Simulation summary

Ag2 Cr1 F8 (P-1, No. 2) | HSE06 hybrid DFT (remark: relaxed again into space group C2/m, with a line 85% as strong at 372 cm⁻¹) | wavenumber of the most intense infrared band calculated with HSE06 515 1/cm